Simulation summary

silver(I) fluorosulfate (AgSO₃F) (P2₁), negative charge carriers (e⁻) | HSE06 + SOC | maximum power factor per unit relaxation time (PF/τ) at 900 K 16 ×10¹⁰ W/(m K² s)
InAsTe3 (P21/m), holes | r2SCAN + SOC (remark: The undoped crystal's own electrons and holes change the coefficient by 10 μV/K or more up to 10²⁰ per cm³ at 300 K, up to 10²¹ at 600 K and up to 10²¹ at 900 K, and the second set's often at heavier doping and lower temperature too. Those values, of which some even have their sign reversed, hang on the overlap, and on giving electrons and holes the same relaxation time. r2SCAN can close a real gap. HSE06 gives these bands a gap of 0.09 eV) | maximum power factor per unit relaxation time (PF/τ) at 300 K 18 ×10¹⁰ W/(m K² s) | maximum power factor per unit relaxation time (PF/τ) at 600 K 31 ×10¹⁰ W/(m K² s) | maximum power factor per unit relaxation time (PF/τ) at 900 K 33 ×10¹⁰ W/(m K² s)
In₂Cu₂Te₃S (C2), free holes | HSE06 + SOC | maximum PF/τ at 300 K with a Seebeck coefficient of at least 100 μV/K in magnitude 5.2 ×10¹⁰ W/(m K² s) | maximum PF/τ at 600 K with a Seebeck coefficient of at least 100 μV/K in magnitude 19 ×10¹⁰ W/(m K² s)
LaBiO3 (R3c), electrons | HSE06 + SOC | maximum power factor per unit relaxation time (PF/τ) at 300 K 19 ×10¹⁰ W/(m K² s) | maximum power factor per unit relaxation time (PF/τ) at 600 K 34 ×10¹⁰ W/(m K² s) | maximum power factor per unit relaxation time (PF/τ) at 900 K 41 ×10¹⁰ W/(m K² s)
ordered Ba₀.₅Sr₁.₅Ge (Pmc2₁), free holes | HSE06 + SOC | maximum power factor per unit relaxation time (PF/τ) at 300 K 4.6 ×10¹⁰ W/(m K² s)
weberite-type Na₂Te₂O₇, free holes | r2SCAN + SOC (remark: The holes are so heavy that they may hop rather than move in bands, which the calculation assumes) | maximum power factor per unit relaxation time (PF/τ) at 300 K 12 ×10¹⁰ W/(m K² s) | maximum power factor per unit relaxation time (PF/τ) at 600 K 13 ×10¹⁰ W/(m K² s) | maximum power factor per unit relaxation time (PF/τ) at 900 K 13 ×10¹⁰ W/(m K² s)
TiYO₃F (C2/m), free holes | HSE06 + SOC | maximum power factor per unit relaxation time (PF/τ) at 300 K 22 ×10¹⁰ W/(m K² s) | maximum power factor per unit relaxation time (PF/τ) at 600 K 26 ×10¹⁰ W/(m K² s) | maximum power factor per unit relaxation time (PF/τ) at 900 K 25 ×10¹⁰ W/(m K² s)
yttrium oxyfluoride (YOF) (Fddd), free holes | HSE06 + SOC | maximum power factor per unit relaxation time (PF/τ) at 300 K 25 ×10¹⁰ W/(m K² s) | maximum power factor per unit relaxation time (PF/τ) at 600 K 41 ×10¹⁰ W/(m K² s) | maximum power factor per unit relaxation time (PF/τ) at 900 K 42 ×10¹⁰ W/(m K² s)
AgAlSe2 (P-4m2), holes | r2SCAN + SOC | maximum power factor per unit relaxation time (PF/τ) at 300 K 26 ×10¹⁰ W/(m K² s) | maximum power factor per unit relaxation time (PF/τ) at 600 K 57 ×10¹⁰ W/(m K² s) | maximum power factor per unit relaxation time (PF/τ) at 900 K 74 ×10¹⁰ W/(m K² s)
BiMg₂O₆As (Cmcm), negative charge carriers (e⁻) | r2SCAN + SOC | maximum power factor per unit relaxation time (PF/τ) at 300 K 11 ×10¹⁰ W/(m K² s) | maximum power factor per unit relaxation time (PF/τ) at 600 K 20 ×10¹⁰ W/(m K² s) | maximum power factor per unit relaxation time (PF/τ) at 900 K 26 ×10¹⁰ W/(m K² s)
W₂CuLaO₈ (P1̄), free holes | HSE06 + SOC | maximum power factor per unit relaxation time (PF/τ) at 300 K 7.3 ×10¹⁰ W/(m K² s) | maximum power factor per unit relaxation time (PF/τ) at 600 K 8.4 ×10¹⁰ W/(m K² s) | maximum power factor per unit relaxation time (PF/τ) at 900 K 7.6 ×10¹⁰ W/(m K² s)
SnAg₂TeS₂ (Imm2), negative charge carriers (e⁻) | r2SCAN + SOC (remark: The undoped crystal's own electrons and holes change the coefficient by 10 μV/K or more up to 10¹⁸ per cm³ at 600 K and up to 10¹⁹ at 900 K, and the second set's often at heavier doping and lower temperature too. Those values hang on the gap, and on giving electrons and holes the same relaxation time. r2SCAN usually makes a gap too narrow. HSE06 gives these bands a gap of 0.94 eV) | maximum power factor per unit relaxation time (PF/τ) at 300 K 5.3 ×10¹⁰ W/(m K² s) | maximum power factor per unit relaxation time (PF/τ) at 600 K 18 ×10¹⁰ W/(m K² s) | maximum power factor per unit relaxation time (PF/τ) at 900 K 33 ×10¹⁰ W/(m K² s)
K2NaInAs2 (Ibam), electrons | HSE06 + SOC | maximum PF/τ at 600 K with a Seebeck coefficient of at least 100 μV/K in magnitude 4.2 ×10¹⁰ W/(m K² s)
GaCuI₄ (I4̄), free holes | r2SCAN + SOC | maximum power factor per unit relaxation time (PF/τ) at 300 K 8.6 ×10¹⁰ W/(m K² s) | maximum power factor per unit relaxation time (PF/τ) at 600 K 20 ×10¹⁰ W/(m K² s) | maximum power factor per unit relaxation time (PF/τ) at 900 K 26 ×10¹⁰ W/(m K² s)
BiGeTe3 (P-31m), electrons | r2SCAN + SOC (remark: The undoped crystal's own electrons and holes change the coefficient by 10 μV/K or more up to 10¹⁸ per cm³ at 300 K, up to 10¹⁹ at 600 K and up to 10¹⁹ at 900 K, and the second set's often at heavier doping and lower temperature too. Those values hang on the gap, and on giving electrons and holes the same relaxation time. r2SCAN usually makes a gap too narrow. HSE06 gives these bands a gap of 0.08 eV) | maximum PF/τ at 300 K with a Seebeck coefficient of at least 100 μV/K in magnitude 1.2 ×10¹⁰ W/(m K² s) | maximum PF/τ at 600 K with a Seebeck coefficient of at least 100 μV/K in magnitude 14 ×10¹⁰ W/(m K² s)
plumboselite (Pb₃O₅Se), free holes | HSE06 + SOC | maximum power factor per unit relaxation time (PF/τ) at 300 K 8.6 ×10¹⁰ W/(m K² s) | maximum power factor per unit relaxation time (PF/τ) at 600 K 19 ×10¹⁰ W/(m K² s) | maximum power factor per unit relaxation time (PF/τ) at 900 K 25 ×10¹⁰ W/(m K² s)
Cd₂Ba₃Sb₄ (C2/m), free holes | HSE06 + SOC | maximum power factor per unit relaxation time (PF/τ) at 300 K 3.8 ×10¹⁰ W/(m K² s) | maximum power factor per unit relaxation time (PF/τ) at 600 K 9.4 ×10¹⁰ W/(m K² s) | maximum power factor per unit relaxation time (PF/τ) at 900 K 11 ×10¹⁰ W/(m K² s)
ordered GeSe₀.₂S₀.₈ (C2/m), free holes | HSE06 + SOC | maximum power factor per unit relaxation time (PF/τ) at 300 K 3.6 ×10¹⁰ W/(m K² s) | maximum power factor per unit relaxation time (PF/τ) at 600 K 16 ×10¹⁰ W/(m K² s) | maximum power factor per unit relaxation time (PF/τ) at 900 K 43 ×10¹⁰ W/(m K² s)
Cu₃AsSeS₃ (Cm), free holes | HSE06 + SOC | maximum PF/τ at 300 K with a Seebeck coefficient of at least 100 μV/K in magnitude 15 ×10¹⁰ W/(m K² s)
hafnium carbodiimide (Hf(CN₂)₂) (Pbcn), negative charge carriers (e⁻) | HSE06 + SOC | maximum PF/τ at 300 K with a Seebeck coefficient of at least 100 μV/K in magnitude 5.4 ×10¹⁰ W/(m K² s)
Au₃AgS₂ (R3̄m), free holes | HSE06 + SOC | maximum power factor per unit relaxation time (PF/τ) at 300 K 13 ×10¹⁰ W/(m K² s) | maximum power factor per unit relaxation time (PF/τ) at 600 K 36 ×10¹⁰ W/(m K² s) | maximum power factor per unit relaxation time (PF/τ) at 900 K 56 ×10¹⁰ W/(m K² s)
Nb₂S₉ (P1̄), free holes | HSE06 + SOC | maximum power factor per unit relaxation time (PF/τ) at 300 K 4.6 ×10¹⁰ W/(m K² s) | maximum power factor per unit relaxation time (PF/τ) at 600 K 4.4 ×10¹⁰ W/(m K² s) | maximum power factor per unit relaxation time (PF/τ) at 900 K 4.3 ×10¹⁰ W/(m K² s)
PtCuAsS₂ (Cmc2₁), negative charge carriers (e⁻) | r2SCAN + SOC (remark: The undoped crystal's own electrons and holes change the coefficient by 10 μV/K or more up to 10²⁰ per cm³ at 300 K, up to 10²⁰ at 600 K and up to 10²¹ at 900 K, and the second set's often at heavier doping and lower temperature too. Those values hang on the overlap, and on giving electrons and holes the same relaxation time. r2SCAN can close a real gap. HSE06 gives these bands a gap of 0.43 eV) | maximum power factor per unit relaxation time (PF/τ) at 300 K 12 ×10¹⁰ W/(m K² s) | maximum power factor per unit relaxation time (PF/τ) at 600 K 32 ×10¹⁰ W/(m K² s) | maximum power factor per unit relaxation time (PF/τ) at 900 K 46 ×10¹⁰ W/(m K² s)
natrite (soda ash), free holes | HSE06 + SOC | maximum power factor per unit relaxation time (PF/τ) at 300 K 11 ×10¹⁰ W/(m K² s) | maximum power factor per unit relaxation time (PF/τ) at 600 K 23 ×10¹⁰ W/(m K² s) | maximum power factor per unit relaxation time (PF/τ) at 900 K 28 ×10¹⁰ W/(m K² s)
SrRh₂Se₄O₁₂ (P2/m), free holes | r2SCAN + SOC | maximum power factor per unit relaxation time (PF/τ) at 300 K 10 ×10¹⁰ W/(m K² s) | maximum power factor per unit relaxation time (PF/τ) at 600 K 15 ×10¹⁰ W/(m K² s) | maximum power factor per unit relaxation time (PF/τ) at 900 K 18 ×10¹⁰ W/(m K² s)
Al₂InN₃ (Cc), negative charge carriers (e⁻) | r2SCAN + SOC | maximum power factor per unit relaxation time (PF/τ) at 300 K 2.0 ×10¹⁰ W/(m K² s) | maximum power factor per unit relaxation time (PF/τ) at 600 K 5.6 ×10¹⁰ W/(m K² s) | maximum power factor per unit relaxation time (PF/τ) at 900 K 10 ×10¹⁰ W/(m K² s)
PtPd₂MgO₆ (Cmmm), free holes | r2SCAN + SOC (remark: The undoped crystal's own electrons and holes change the coefficient by 10 μV/K or more up to 10²⁰ per cm³ at 300 K, up to 10²⁰ at 600 K and up to 10²¹ at 900 K, and the second set's often at heavier doping and lower temperature too. Those values hang on the gap, and on giving electrons and holes the same relaxation time. r2SCAN usually makes a gap too narrow. HSE06 gives these bands a gap of 0.32 eV) | maximum power factor per unit relaxation time (PF/τ) at 300 K 27 ×10¹⁰ W/(m K² s) | maximum power factor per unit relaxation time (PF/τ) at 600 K 39 ×10¹⁰ W/(m K² s) | maximum power factor per unit relaxation time (PF/τ) at 900 K 39 ×10¹⁰ W/(m K² s)
silver metasilicate (Ag₂SiO₃) (P2₁2₁2₁), negative charge carriers (e⁻) | HSE06 + SOC | maximum power factor per unit relaxation time (PF/τ) at 600 K 8.0 ×10¹⁰ W/(m K² s) | maximum power factor per unit relaxation time (PF/τ) at 900 K 15 ×10¹⁰ W/(m K² s)
Cd₂MgSe₃ (Imm2), free holes | HSE06 + SOC | maximum power factor per unit relaxation time (PF/τ) at 300 K 7.9 ×10¹⁰ W/(m K² s) | maximum power factor per unit relaxation time (PF/τ) at 600 K 26 ×10¹⁰ W/(m K² s) | maximum power factor per unit relaxation time (PF/τ) at 900 K 48 ×10¹⁰ W/(m K² s)
half-Heusler NiDySb, free holes | HSE | maximum power factor per unit relaxation time (PF/τ) at 300 K 9.0 ×10¹⁰ W/(m K² s) | maximum power factor per unit relaxation time (PF/τ) at 600 K 23 ×10¹⁰ W/(m K² s) | maximum power factor per unit relaxation time (PF/τ) at 900 K 41 ×10¹⁰ W/(m K² s)
TiBa₃O₅ (I4/mcm), free holes | r2SCAN + SOC | maximum power factor per unit relaxation time (PF/τ) at 300 K 41 ×10¹⁰ W/(m K² s) | maximum power factor per unit relaxation time (PF/τ) at 600 K 71 ×10¹⁰ W/(m K² s) | maximum power factor per unit relaxation time (PF/τ) at 900 K 84 ×10¹⁰ W/(m K² s)
ordered Sr₀.₂₅Ca₀.₇₅O (Pm3̄m), free holes | HSE06 + SOC | maximum power factor per unit relaxation time (PF/τ) at 300 K 31 ×10¹⁰ W/(m K² s) | maximum power factor per unit relaxation time (PF/τ) at 600 K 80 ×10¹⁰ W/(m K² s) | maximum power factor per unit relaxation time (PF/τ) at 900 K 110 ×10¹⁰ W/(m K² s)